Calculated properties

ordered Cd0.4Hg0.6S0.6Se0.4 in Imm2, (001) in-plane biaxial strain of -1.2%
functional: Stillinger-Weber (force field)
energy relative to the unstrained cell: 2.057 meV/atom
mean in-plane stress, positive in tension: -1.068 GPa

Cs2PdH4 (cesium palladium hydride) in P42/mnm, uniaxial [001] strain of +1.2%
functional: r2SCAN meta-GGA
energy relative to the unstrained cell: 0.138 meV/atom
uniaxial stress, positive in tension: 0.148 GPa

GeSb2Se4 in R-3m, uniaxial [0001] strain of -0.75%
functional: DFT-LDA
energy relative to the unstrained cell: 0.220 meV/atom
uniaxial stress, positive in tension: -0.394 GPa

Mg6SSe2Te3 in Pm, (100) in-plane biaxial strain of -2.4%
functional: r2SCAN meta-GGA
energy relative to the unstrained cell: 7.076 meV/atom
mean in-plane stress, positive in tension: -1.627 GPa

cinnabar-type mercury selenide, (11-20) in-plane biaxial strain of +1.5%
functional: DFT-LDA
energy relative to the unstrained cell: 2.570 meV/atom
mean in-plane stress, positive in tension: 1.108 GPa

MnCo in Pm-3m, +4.5% uniaxial strain along [001], other dimensions held
functional: MACE-MPA-0 (machine-learned potential)
energy relative to the unstrained cell: 18.20 meV/atom
uniaxial stress, positive in tension: 10.32 GPa

ordered Zr0.75Ti0.25O2 in I-42m, (001) in-plane biaxial strain of +0.8%
functional: DFT (PBEsol)
energy relative to the unstrained cell: 1.975 meV/atom
mean in-plane stress, positive in tension: 3.949 GPa

Y3ScO6 in R3, +1.6% uniaxial strain along [0001], other dimensions held
functional: PET-OMAD-S (machine-learned potential)
energy relative to the unstrained cell: 2.006 meV/atom
uniaxial stress, positive in tension: 3.045 GPa